compound; symmetry; case; experimental value; method; remark; result
Zr4NO; I41md; -1% uniaxial strain along [001]; -; LDA; doubtful: the average over energy may be far from the value at the Fermi level itself, and can even change the other way; density of states within about 0.4 eV of the Fermi energy 0.510 states/eV per atom
Cu2Al3; P-3m1; point defect Co_Cu, 1-in-12 replacement; -; LDA; -; density of states within about 0.4 eV of the Fermi energy 0.269 states/eV per atom
CaNi4O8; R-3m; -; -; LDA; -; "density of states within about 0.4 eV of the Fermi energy 0.557 states/eV per atom; degree of spin polarisation around EF 23.65 %; maximum spin magnetic moment on a single atom 1.317 μB"
MgYAgCu; F-43m; -; -; LDA; -; density of states within about 0.4 eV of the Fermi energy 0.659 states/eV per atom
TiV3Co8; P-4m2; keeping the TiV3Cr8 lattice; -; GGA-PBEsol; -; "density of states within about 0.4 eV of the Fermi energy 1.719 states/eV per atom; degree of spin polarisation around EF -15.03 %; maximum spin magnetic moment on a single atom 1.105 μB"
TiTa2Sb; P4_2/mmc; -; -; r²SCAN; -; density of states within about 0.4 eV of the Fermi energy 0.954 states/eV per atom
Cu2HgO3; C2/m; -; -; GGA-PBEsol; -; density of states within about 0.4 eV of the Fermi energy 0.556 states/eV per atom
L12 CrPt3; Pm-3m; -; ordered moment 2.22 μB (for Cr, 300 K, ordered alloy); LDA; -; "density of states within about 0.4 eV of the Fermi energy 1.100 states/eV per atom; degree of spin polarisation around EF 59.20 %; maximum spin magnetic moment on a single atom 2.987 μB"
Zr4AsSe3S2; C2/m; -; -; optB86b-vdW; -; density of states within about 0.4 eV of the Fermi energy 0.407 states/eV per atom
YIrInGa4; P4/mmm; point defect In_Ga^{0}, supercell size: 28 atoms; -; GGA-PBEsol; -; density of states within about 0.4 eV of the Fermi energy 0.301 states/eV per atom
Ti4C3N; Pm-3m; point defect C_N^{0}, supercell size: 32 atoms; -; GGA-PBEsol; -; density of states within about 0.4 eV of the Fermi energy 0.227 states/eV per atom
TiCu3; P4/mmm; -; -; LDA; -; "density of states within about 0.4 eV of the Fermi energy 1.455 states/eV per atom; maximum spin magnetic moment on a single atom 0.001 μB"
TiAl5Mo3Ni3; Cmm2; -; -; r²SCAN; -; "density of states within about 0.4 eV of the Fermi energy 0.598 states/eV per atom; Γ-point frequency of the computational cell's topmost phonon branch 352.7 cm⁻¹"
AgCu15Al4; P4/mmm; point defect Ge_Al (site 2 of 2), 25% Ge-doped; -; r2SCAN+rVV10; -; density of states within about 0.4 eV of the Fermi energy 0.281 states/eV per atom
Pb2Ge3HgTe6; C2/m; keeping the Pb2Sn3HgTe6 lattice; -; HSE; -; density of states within about 0.4 eV of the Fermi energy 0.297 states/eV per atom
Ba2Au3InGa4; P-4m2; neutral Ga-on-Au antisite (5-fold site), 30-atom cell; -; GGA-PBEsol; -; density of states within about 0.4 eV of the Fermi energy 0.475 states/eV per atom
Zr4InGe; P4/mcc; -; -; MS-PBEl; -; density of states within about 0.4 eV of the Fermi energy 0.902 states/eV per atom
ZrSnTaSe4Te2; Cm; -; -; BEEF-vdW; -; density of states within about 0.4 eV of the Fermi energy 0.350 states/eV per atom
Hf7Co6; R-3m; keeping the Nb7Co6 lattice; -; GGA-PBEsol; -; density of states within about 0.4 eV of the Fermi energy 0.860 states/eV per atom
CuSn2; Fm-3m; -; -; GGA-PBEsol; doubtful; density of states within about 0.4 eV of the Fermi energy 0.478 states/eV per atom
Pd5CoCu4Bi2; Cm; -; -; GGA-PBEsol; -; "density of states within about 0.4 eV of the Fermi energy 0.666 states/eV per atom; degree of spin polarisation around EF -40.91 %; maximum spin magnetic moment on a single atom 1.869 μB"
WTi2Si2C5; R3m; point defect N_C (site 3 of 5), 1-in-20 replacement; -; GGA-PBEsol; -; density of states within about 0.4 eV of the Fermi energy 0.289 states/eV per atom
Ti3MoC3; Cmcm; -; -; r2SCAN+SOC; -; density of states within about 0.4 eV of the Fermi energy 0.331 states/eV per atom
MgCd2Sn2Se5; R-3m; R-3m ordering, 20% unlike pairs; -; GGA-PBEsol; -; "density of states within about 0.4 eV of the Fermi energy 0.087 states/eV per atom; energy measured from that of the R3m ordering with an unlike-pair fraction of 20% -0.099 meV per atom"